DFT results

Formula  Symmetry  Functional  Remark  Result
scandium bismuth sulfide (Sc$_4$BiS$_3$)  I4/mmm, no. 139  PET-OMAD-S (machine-learned potential)  -  volume of the conventional unit cell (16 atoms) 313.2 Å³; volume per atom 19.57 Å³
BaCa$_2$OSb$_2$Sr  I4mm, no. 107  SevenNet-l3i5 (machine-learned potential)  -  volume of the unit cell (Z = 2) 413.6 Å³
3C-CSi  -  RPBE  -  unit cell volume 85.54 Å³; number of formula units Z 4
cadmium mercury telluride (CdHgTe$_2$)  Pmc2$_1$, no. 26  PET-OMAD-S (machine-learned potential)  -  conventional cell volume (8 atoms) 275.3 Å³; volume per atom 34.42 Å³
BiILi$_2$O$_5$  P1, no. 1  DFT-r2SCAN  -  conventional cell volume 962.6 Å³; number of formula units Z 8
strontium lead sulfide (SrPbS$_2$)  R$\bar{3}$m, no. 166  SevenNet-0 (machine-learned potential)  -  volume of the conventional unit cell (hexagonal axes) 332.4 Å³; number of formula units Z 3
intermetallic Sr$_2$AgAu  Pmc2$_1$, no. 26  DFT-r2SCAN  -  cell volume V (8 atoms) 242.7 Å³
C$_2$STi$_3$  P6$_3$/mmc, no. 194  DFT-r2SCAN  -  cell volume 140.2 Å³; number of formula units Z 2
tetragonal H$_2$Ti  -  DFT-PBE  -  volume of the conventional unit cell (6 atoms) 43.06 Å³
tin beryllium selenide (SnBeSe$_2$)  R$\bar{3}$m, no. 166  DFT-r2SCAN  -  unit cell volume (hexagonal axes) 248.0 Å³; number of formula units Z 3
BiCrO$_8$S$_2$  Aem2, no. 39  PBE+U  -  unit cell volume (48 atoms) 673.0 Å³
strontium hafnium lead oxide (Sr$_2$HfPbO$_6$)  I4/m, no. 87  DFT-PBEsol  -  unit-cell volume 279.9 Å³; number of formula units Z 2
CuPSSi  R3m, no. 160  DFT-HSE06  -  unit-cell volume (hexagonal axes, Z = 3) 213.9 Å³
NaLaMgWO6  P21  DFT-r2SCAN  -  cell volume (Z = 2) 240.2 Å³
potassium aluminum telluride (KAlTe$_2$)  I4/mcm, no. 140  r2SCAN+rVV10  -  unit-cell volume 507.4 Å³; number of atoms in the cell 16; volume per atom 31.71 Å³
intermetallic Cu$_{10}$InSn  C2/m, no. 12  DFT-PBEsol  doubtful: it relaxed to a cell whose proportions differ from the given one's by over 8%  cell volume (24 atoms) 309.9 Å³
bismuth aluminum oxide (Bi$_2$AlO$_5$)  P1, no. 1  r2SCAN+rVV10  -  unit cell volume (32 atoms) 412.5 Å³
tantalum tungsten sulfide (Ta$_2$WS$_6$)  C2/m, no. 12  DFT-r2SCAN  -  cell volume V (18 atoms) 360.7 Å³
Cd$_4$S$_3$Se  Amm2, no. 38  MACE-MPA-0 (machine-learned potential)  -  unit cell volume 435.7 Å³; number of formula units Z 2
Ba3Pb2SnS6  C2  GAM  -  unit cell volume 766.7 Å³; number of formula units Z 2; volume per atom 31.94 Å³
indium gallium arsenide (InGaAs$_2$)  P3m1, no. 156  DFT-PBEsol  -  volume of the unit cell 305.3 Å³; number of atoms in the cell 12
LiYF2I2  R3m  optB88-vdW  -  volume of the conventional unit cell (hexagonal axes) 467.0 Å³; number of atoms in the cell 18; volume per atom 25.94 Å³
intermetallic RbCuAu$_2$  P6/mmm, no. 191  r2SCAN+rVV10  -  volume of the conventional unit cell 108.5 Å³; number of formula units Z 1
Ga3PAsSb  Imm2  DFT-PBE  -  volume of the conventional unit cell 296.1 Å³; number of atoms in the cell 12
intermetallic KSn$_2$  Fd$\bar{3}$m, no. 227  TPSS  -  volume of the conventional unit cell (Z = 8) 766.9 Å³
YSi  P21/m  DFT-PBEsol  -  volume of the unit cell 84.23 Å³; number of formula units Z 2
intermetallic TiPd  P4/mmm, no. 123  MACE-MPA-0 (machine-learned potential)  -  cell volume V (2 atoms) 31.57 Å³
hexagonal LuMnO$_3$  P6$_3$cm, no. 185  revPBE+D3  -  unit cell volume 359.1 Å³; number of atoms in the cell 30
intermetallic Y$_5$Pt$_2$Bi  I4/mcm, no. 140  DFT-r2SCAN  -  unit-cell volume (32 atoms) 839.7 Å³; volume per atom 26.24 Å³
ZnCr2O4  Fd-3m  B3LYP  -  unit cell volume (56 atoms) 591.4 Å³
RuSTe  Cm  DFT-PBEsol  -  unit-cell volume (Z = 6) 354.7 Å³
C$_{14}$H$_{11}$NO$_3$S  P$\bar{1}$, no. 2  r2SCAN+rVV10  -  cell volume V 585.6 Å³; number of formula units Z 2